Calculations on Sc8BiSb5 (space group I-4, tetragonal) with r2SCAN yield a Sc 3d orbital occupancy per atom of 1.9, a normalized first moment of the occupied Sc 3d projected density of states about EF of -2.09 eV, a Bi 6s orbital occupancy per atom of 1.7, a normalized first moment of the occupied Bi 6s projected density of states about EF of -11.67 eV, a Bi 6p orbital occupancy per atom of 4.0 and a normalized first moment of the occupied Bi 6p projected density of states about EF of -3.13 eV.
Calculations on V2Pd9Sn (space group P4/mmm, tetragonal) with r2SCAN yield an absolute value of the spin moment μS at the V site (SOC included) of 1.68 μB.